DFT results

crystal; symmetry; case; theory; result
Sc3Fe4Ge4; Immm; double counting: fixed, kelvin: 600; PBEsol+DMFT at 600 K with a fixed double counting, paramagnetic; "band gap of the paramagnetic state from DMFT 0.0 eV; DMFT mass renormalization 2.5; Sommerfeld coefficient γ per formula unit from DMFT 103.8 mJ/(mol K²); DMFT long-time local moment along one axis in the paramagnetic state, maximum over sites 1.3 μ_B; largest equal-time local moment ⟨m_z²⟩^(1/2) from dynamical mean-field theory (DMFT) 2.11 μ_B"
GdLuS3; Cmcm; -; r2SCAN+rVV10; calculated band gap Eg 0.89 eV
TcRhGa2; Fm-3m; -; PBEsol; intrinsic resistivity at 300 K 22.5 μΩ cm
BaSrZr2O6; P4/mmm; at 12 GPa; rigid-ion Morse (force field); volume 13.8 Å3/atom
KYInTaO6; P4mm; -; HSE06@PBE; calculated band gap Eg 3.91 eV
HfPtBe; P6_3/mmc; -; r²SCAN; "calculated density 13.85 g/cm^3; formation energy with respect to competing phases 99 meV per atom; crystal binding energy relative to isolated atoms 6.10 eV/atom; DOS at the Fermi level 0.52 per eV per atom"
Rh3Cu; P-6m2; -; PBEsol; volume 13.1 Å3/atom
Cd2PbP2; P-3m1; -; r²SCAN; heat of formation -0.12 eV/atom